Simulation summary

orthorhombic CaO5Ti2 (Cmcm) by r2SCAN => mean Bader charge on calcium atoms 1.62 e, mean Bader charge on titanium atoms 2.24 e, mean Bader charge on oxygen atoms -1.22 e
huntite-type YGa3(BO3)4 (R32) by r2SCAN => mean Bader charge on yttrium atoms 2.33 e, mean Bader charge on gallium atoms 2.09 e, mean Bader charge on boron atoms 2.43 e, mean Bader charge on oxygen atoms -1.53 e
monoclinic Cu2K2PuSe4 (C2/m) by r2SCAN+rVV10 => mean Bader charge on potassium atoms 0.80 e, mean Bader charge on copper atoms 0.37 e, mean Bader charge on plutonium atoms 1.76 e, mean Bader charge on selenium atoms -1.03 e
C10H16O2 (P21) by r2SCAN+rVV10 => mean Bader charge on carbon atoms 0.14 e, mean Bader charge on hydrogen atoms 0.05 e, mean Bader charge on oxygen atoms -1.14 e
hexagonal BaBiPt (P-6m2) by r2SCAN+rVV10 => mean Bader charge on barium atoms 1.33 e, mean Bader charge on platinum atoms -1.08 e, mean Bader charge on bismuth atoms -0.25 e
monoclinic Al3N3Sc2Zr4 (C2/c) by r2SCAN => mean Bader charge on scandium atoms 1.55 e, mean Bader charge on zirconium atoms 1.48 e, mean Bader charge on aluminum atoms -1.04 e, mean Bader charge on nitrogen atoms -1.97 e
rhombohedral PtRh (R-3m) by r2SCAN => mean Bader charge on rhodium atoms 0.14 e, mean Bader charge on platinum atoms -0.14 e
Mn2Pd3Au2 (C2/m) by r2SCAN => mean Bader charge on manganese atoms 0.99 e, mean Bader charge on palladium atoms -0.32 e, mean Bader charge on gold atoms -0.51 e
tetragonal CaGa2LaPd5 (P4/mmm) by r2SCAN => mean Bader charge on calcium atoms 1.47 e, mean Bader charge on lanthanum atoms 1.48 e, mean Bader charge on palladium atoms -0.62 e, mean Bader charge on gallium atoms 0.08 e
CsRbInBr3 (Cmmm) by r2SCAN+rVV10 => mean Bader charge on cesium atoms 0.84 e, mean Bader charge on rubidium atoms 0.85 e, mean Bader charge on indium atoms 0.65 e, mean Bader charge on bromine atoms -0.78 e
hexagonal AlSb3Zr5 (P6_3/mcm) by r2SCAN => mean Bader charge on zirconium atoms 1.06 e, mean Bader charge on aluminum atoms -0.74 e, mean Bader charge on antimony atoms -1.53 e
cubic InPdTiZn (F-43m) by r2SCAN => mean Bader charge on titanium atoms 1.33 e, mean Bader charge on palladium atoms -1.18 e, mean Bader charge on zinc atoms -0.32 e, mean Bader charge on indium atoms 0.17 e
orthorhombic ClScTe (Pmmn) by r2SCAN+rVV10 => mean Bader charge on scandium atoms 1.80 e, mean Bader charge on tellurium atoms -1.07 e, mean Bader charge on chlorine atoms -0.72 e
tetragonal MoTaW (I4mm) by r2SCAN => mean Bader charge on tantalum atoms 0.66 e, mean Bader charge on tungsten atoms -0.43 e, mean Bader charge on molybdenum atoms -0.23 e
monoclinic LuO8RbS2 (P2/c) by r2SCAN => mean Bader charge on rubidium atoms 0.92 e, mean Bader charge on lutetium atoms 2.33 e, mean Bader charge on sulfur atoms 4.08 e, mean Bader charge on oxygen atoms -1.43 e
orthorhombic OSbSc2 (Pmmn) by r2SCAN => mean Bader charge on scandium atoms 1.65 e, mean Bader charge on antimony atoms -1.81 e, mean Bader charge on oxygen atoms -1.50 e